Within GGA-PBEsol, Cr4WV (#51) is found to have a unit cell volume (Z = 2) of 149.1 Å³. Ti4CaN6 (#63) was studied in HSE, where its cell volume V equals 461.1 Å³ and its number of atoms in the cell equals 44. KHS (P21/m) was studied in GGA-PBEsol, where its unit cell volume equals 132.7 Å³, its number of atoms in the cell equals 6 and its volume per atom equals 22.11 Å³. Within LDA, BiCuPCl (#156) is found to have a cell volume of 98.24 Å³, a number of formula units Z of 1 and a volume per atom of 24.56 Å³.